Within r2SCAN meta-GGA, ZrTiSb2 in P21 (remark: metallic, and in good metals electrons carry most of the heat) is found to have a bulk/shear modulus ratio of 1.88, a P-wave velocity VP of 4.99 km s⁻¹, a sound velocity vT (shear mode) of 2.78 km s⁻¹, an average acoustic velocity of 3.10 km s⁻¹, a T_Debye of 333 K and a minimum lattice thermal conductivity κ_min of 0.76 W/m-K.

Within r2SCAN+rVV10, orthorhombic H4N2SO2 in No. 43 is found to have a bulk/shear modulus ratio of 1.78, a P-wave velocity VP of 4.47 km s⁻¹, a sound velocity vT (shear mode) of 2.53 km s⁻¹, an average acoustic velocity of 2.81 km s⁻¹, a T_Debye of 401 K and a minimum lattice thermal conductivity κ_min of 1.2 W/m-K.

Within r2SCAN meta-GGA, orthorhombic CaZn2WN4 in No. 31 is found to have a bulk/shear modulus ratio of 2.66, a P-wave velocity VP of 5.57 km s⁻¹, a sound velocity vT (shear mode) of 2.79 km s⁻¹, an average acoustic velocity of 3.13 km s⁻¹, a T_Debye of 392 K and a minimum lattice thermal conductivity κ_min of 1.1 W/m-K.

Within r2SCAN+U, Magnéli phase V3O5 in No. 13 is found to have a bulk/shear modulus ratio of 2.24, a P-wave velocity VP of 8.46 km s⁻¹, a sound velocity vT (shear mode) of 4.48 km s⁻¹, an average acoustic velocity of 5.00 km s⁻¹, a T_Debye of 685 K and a minimum lattice thermal conductivity κ_min of 2.0 W/m-K.

Within r2SCAN+rVV10, orthorhombic Ba2MgZrSe5 in No. 36 is found to have a bulk/shear modulus ratio of 1.82, a P-wave velocity VP of 3.75 km s⁻¹, a sound velocity vT (shear mode) of 2.11 km s⁻¹, an average acoustic velocity of 2.35 km s⁻¹, a T_Debye of 229 K and a minimum lattice thermal conductivity κ_min of 0.48 W/m-K.

monoclinic Sr2ZnBiN in No. 11 was studied in r2SCAN+rVV10, where its bulk/shear modulus ratio equals 1.56, its P-wave velocity VP equals 3.84 km s⁻¹, its sound velocity vT (shear mode) equals 2.26 km s⁻¹, its average acoustic velocity equals 2.50 km s⁻¹, its T_Debye equals 253 K and its minimum lattice thermal conductivity κ_min equals 0.54 W/m-K.

Within r2SCAN meta-GGA, orthorhombic Ru6Al5As in No. 71 (remark: metallic, and in good metals electrons carry most of the heat) is found to have a bulk/shear modulus ratio of 1.88, a P-wave velocity VP of 6.74 km s⁻¹, a sound velocity vT (shear mode) of 3.76 km s⁻¹, an average acoustic velocity of 4.19 km s⁻¹, a T_Debye of 526 K and a minimum lattice thermal conductivity κ_min of 1.4 W/m-K.

Within r2SCAN+U, orthorhombic CaYMn2O6 in No. 31 (remark: metallic, and in good metals electrons carry most of the heat) is found to have a bulk/shear modulus ratio of 2.39, a P-wave velocity VP of 7.52 km s⁻¹, a sound velocity vT (shear mode) of 3.90 km s⁻¹, an average acoustic velocity of 4.36 km s⁻¹, a T_Debye of 588 K and a minimum lattice thermal conductivity κ_min of 1.7 W/m-K.

hexagonal TiFe6Si6 in No. 191 was studied in r2SCAN meta-GGA (remark: metallic, and in good metals electrons carry most of the heat), where its bulk/shear modulus ratio equals 1.40, its P-wave velocity VP equals 7.59 km s⁻¹, its sound velocity vT (shear mode) equals 4.59 km s⁻¹, its average acoustic velocity equals 5.07 km s⁻¹, its T_Debye equals 655 K and its minimum lattice thermal conductivity κ_min equals 1.8 W/m-K.

cubic ZnMnCr4Se8 in No. 216 was studied in r2SCAN meta-GGA, where its bulk/shear modulus ratio equals 2.32, its P-wave velocity VP equals 4.74 km s⁻¹, its sound velocity vT (shear mode) equals 2.48 km s⁻¹, its average acoustic velocity equals 2.78 km s⁻¹, its T_Debye equals 298 K and its minimum lattice thermal conductivity κ_min equals 0.70 W/m-K.

orthorhombic Sc2RhSn6 in No. 65 was studied in r2SCAN meta-GGA (remark: metallic, and in good metals electrons carry most of the heat), where its bulk/shear modulus ratio equals 2.01, its P-wave velocity VP equals 4.12 km s⁻¹, its sound velocity vT (shear mode) equals 2.26 km s⁻¹, its average acoustic velocity equals 2.51 km s⁻¹, its T_Debye equals 264 K and its minimum lattice thermal conductivity κ_min equals 0.60 W/m-K.

Within r2SCAN meta-GGA, Sc2NiIr in P4/mmm (remark: metallic, and in good metals electrons carry most of the heat) is found to have a bulk/shear modulus ratio of 2.31, a P-wave velocity VP of 5.08 km s⁻¹, a sound velocity vT (shear mode) of 2.66 km s⁻¹, an average acoustic velocity of 2.98 km s⁻¹, a T_Debye of 351 K and a minimum lattice thermal conductivity κ_min of 0.91 W/m-K.